First-principles data

We ran r2SCAN with HSE06 band edges on a Hᵢ center in ZnCdMg₂O₄ [I-42m] (at the chemical potential limit most favorable to the defect) and found that its formation energy with the Fermi level at midgap is 0.16 eV.

We ran r2SCAN+rVV10 with HSE06 band edges on a Hg_Te center in BeHgTe₂ [I-42d] (at the chemical potential limit most favorable to the defect) (remark: further charges may be stable) and found that its formation energy with the Fermi level at midgap is 1.81 eV.

When N on Sb's site in wurtzite-derived Mg2SbN3 [Cmc21] (in equilibrium with the phases into which the crystal would decompose) is calculated with r2SCAN with HSE06 band edges, the formation energy with the Fermi level at midgap is 4.58 eV.

When Bi vacancy in Bi14Mo5O36 [C2] (site 4c at 0.24 0.0 0.81, in the growth that favours it most) is calculated with r2SCAN with HSE06 band edges (remark: further charges may be stable), the formation energy with the Fermi level at midgap is 2.32 eV.

When an O_Se center in Si₂Se [Cmcm] (at the chemical potential limit most favorable to the defect) is calculated with r2SCAN+rVV10 with HSE06 band edges, the formation energy with the Fermi level at midgap is 1.51 eV.

When a v_Sb center in Sr₃Ba₃Sb₂N₂ [P6₃/mmc] (2a position (0, 0, 0), optimal growth conditions for forming this defect) is calculated with r2SCAN+rVV10 with HSE06 band edges (remark: further charges may be stable), the formation energy with the Fermi level at midgap is 0.18 eV.

We ran r2SCAN+rVV10 with HSE06 band edges on a F_Te center in RhGeTe₃ [R-3] (at the chemical potential limit most favorable to the defect) (remark: further charges may be stable) and found that its formation energy with the Fermi level at midgap is 2.05 eV.

We ran r2SCAN with HSE06 band edges on Ag on Ba's site in BaAg2O2 [I41/amd] (in equilibrium with the phases into which the crystal would decompose) (remark: further charges may be stable) and found that its formation energy with the Fermi level at midgap is 0.26 eV.